Simulation summary

According to r2SCAN, Fr3CuF6 (P-1, triclinic) has a conventional cell volume of 215.2 Å³, a number of formula units Z of 1 and a volume per atom of 21.52 Å³.

At the SevenNet-l3i5 (machine-learned potential) level, Re2B (I4/mcm, tetragonal) shows a unit cell volume of 139.2 Å³ and a number of formula units Z of 4.

At the r2SCAN level, Mg4Pt2PdIn (R-3m, rhombohedral) shows a unit cell volume (hexagonal axes) of 403.2 Å³, a number of formula units Z of 3 and a volume per atom of 16.80 Å³.

At the r2SCAN level, Rb2PtAs2 (Cmcm, orthorhombic) shows a volume of the conventional unit cell of 618.6 Å³ and a number of atoms in the cell of 20.

At the r2SCAN level, BaMg2(AsO4)2 (R-3) shows a unit-cell volume (hexagonal axes, 39 atoms) of 507.8 Å³.

According to r2SCAN, AuInSiTe4 (C2, monoclinic) has a unit cell volume of 489.2 Å³, a number of formula units Z of 2 and a volume per atom of 34.94 Å³.

At the PET-OMat-S (machine-learned potential) level, TiNiAl2 (P4/mmm, tetragonal) shows a cell volume V (Z = 1) of 56.10 Å³ and a volume per atom of 14.02 Å³.

At the PET-MAD-S 1.6 (machine-learned potential) level, NbC2 (niobium dicarbide) (P6/mmm, hexagonal) (remark: doubtful: it relaxed to a cell whose proportions differ from the given one's by over 8%) shows a volume of the unit cell (3 atoms) of 25.84 Å³.

At the PBEsol level, La2FeScO6 (P4/mmm, tetragonal) shows a unit cell volume (10 atoms) of 120.2 Å³.

At the LDA level, CaRhGeN (P4/nmm, tetragonal) shows a volume of the unit cell (Z = 2) of 126.3 Å³.

At the r2SCAN level, NaGa4 (I4/mmm, tetragonal) shows a cell volume V (10 atoms) of 196.0 Å³.

According to HSE06, BaAu2SnS4 (I222, orthorhombic) has a cell volume (16 atoms) of 435.7 Å³ and a volume per atom of 27.23 Å³.